{"compound": "BaAg2SnS4", "space_group": "I222, No. 23", "system": "gap: HSE06, wavelength: 589, thickness: 500", "method": "r2SCAN with independent particles and HSE06's gap", "spread of the onset of absorption between polarisations [eV]": 0.25, "absorption coefficient at 589 nm [per μm]": 0.12, "limiting solar efficiency of a film 500 nm thick [%]": 5.3, "electronic permittivity by independent particles": 5.83}